Computed values

## monoclinic Cr₂V₄O₁₃ (P2₁/c)
r²SCAN+U results
nearest neighbours (V–O): 1.65 Å
nearest neighbours (Cr–O): 1.93 Å